{"formula": "La2Pd2Al", "sg": "Immm", "xc": "r2SCAN", "cell volume [Å³]": 232.7, "number of atoms in the cell": 10}
{"formula": "Ca6Mg5Zn", "sg": "Cmmm", "xc": "r2SCAN", "cell volume (Z = 2) [Å³]": 722.4}